{"formula": "V2Ir5Mn", "sg": "Amm2", "case": "keeping the Ta2Ir5Mn lattice", "xc": "DFT (r2SCAN)", "remark": "doubtful", "electronic density of states near the Fermi level (within about 0.2 eV) [states/eV per atom]": 0.673, "spin polarization near E_F [%]": -15.97, "highest spin magnetic moment among all atomic sites [μ_B]": 3.639}
{"formula": "Zr6PdBi2", "sg": "P-62m", "xc": "r2SCAN-L", "electronic density of states near the Fermi level (within about 0.2 eV) [states/eV per atom]": 0.698}
{"formula": "Sc2SeS", "sg": "R-3m", "xc": "MS2", "electronic density of states near the Fermi level (within about 0.2 eV) [states/eV per atom]": 0.474, "Fermi velocity averaged over the Fermi surface [10⁵ m/s]": 4.328, "ΔE relative to R3m [meV atom⁻¹]": 16.29}
{"formula": "Ti2Mo5Co", "sg": "Pmmm", "case": "+3% uniaxial strain parallel to [100]", "xc": "DFT (r2SCAN)", "electronic density of states near the Fermi level (within about 0.2 eV) [states/eV per atom]": 0.711, "spin polarization near E_F [%]": 16.45, "highest spin magnetic moment among all atomic sites [μ_B]": 1.550, "elastic strain energy [meV atom⁻¹]": 10.84, "uniaxial normal stress (compression negative) [GPa]": 7.644}
{"formula": "SrCaCu2Ga2", "sg": "P-3m1", "xc": "optB88-vdW", "electronic density of states near the Fermi level (within about 0.2 eV) [states/eV per atom]": 0.722}
{"formula": "Hf2VC3", "sg": "P-3m1", "case": "(10-10) slab, t_film = 5.5 Å", "xc": "v2-sregTM", "electronic density of states near the Fermi level (within about 0.2 eV) [states/eV per atom]": 0.302}
{"formula": "BaAgSi3", "sg": "I4mm", "xc": "OFR2", "electronic density of states near the Fermi level (within about 0.2 eV) [states/eV per atom]": 0.224}
{"formula": "Nb2CSi", "sg": "P6_3/mmc", "xc": "hybrid DFT (HSE06)", "electronic density of states near the Fermi level (within about 0.2 eV) [states/eV per atom]": 0.276}